First-principles data

SevenNet-l3i5 (machine-learned potential) predicts that TaNbWMo3 (P21/m) has a lowest zone-centre optic mode frequency (negative when imaginary) of 74.59 cm⁻¹. rVV10 gives HfZrPtSe6 (P3m1) (-1% biaxial strain in the (0001) plane) a lowest zone-centre optic mode frequency (negative when imaginary) of 20.33 cm⁻¹. EAM (force field) predicts that cubic TiTaMoAl (F-43m) has a lowest zone-centre optic mode frequency (negative when imaginary) of 135.5 cm⁻¹. PET-OMat-S (machine-learned potential) gives TiZrAg (I4mm) a lowest zone-centre optic mode frequency (negative when imaginary) of 114.6 cm⁻¹. PET-OMAD-S+D3(BJ) (machine-learned potential) gives trigonal Mg4PbSiO8 (P3m1) a lowest zone-centre optic mode frequency (negative when imaginary) of -45.23 cm⁻¹. DFT-HSE06 gives hexagonal Be5Ti (P6/mmm) a lowest zone-centre optic mode frequency (negative when imaginary) of 292.2 cm⁻¹. MACE-MPA-0+D3(BJ) (machine-learned potential) predicts that orthorhombic GeH3Br (Cmc2_1) (remark: doubtful: it relaxed to a cell whose proportions differ from the given one's by over 8%) has a lowest zone-centre optic mode frequency (negative when imaginary) of 48.29 cm⁻¹. EAM (force field) predicts that monoclinic CuAuAg4 (C2/m) has a lowest zone-centre optic mode frequency (negative when imaginary) of 63.73 cm⁻¹. MACE-MPA-0 (machine-learned potential) predicts that CsY2TlS4 (P-6m2) has a lowest zone-centre optic mode frequency (negative when imaginary) of 36.87 cm⁻¹. EAM (force field) predicts that tetragonal Ag3Cu (I4/mmm) has a lowest zone-centre optic mode frequency (negative when imaginary) of 113.0 cm⁻¹. HSE03 predicts that trigonal CaNi2AgZn2 (P-3m1) (using the CaAu2AgZn2 cell parameters) has a lowest zone-centre optic mode frequency (negative when imaginary) of 55.15 cm⁻¹. DFT-r2SCAN predicts that cubic Rb2CdF6 (Fm-3m) has a lowest zone-centre optic mode frequency (negative when imaginary) of 79.19 cm⁻¹.